Computed values

## NaNbB4 (P6/mmm)
r²SCAN results
energy of formation: -0.42 eV per atom

## CaAlO(BO3) (P-6)
r²SCAN results
energy of formation: -3.09 eV per atom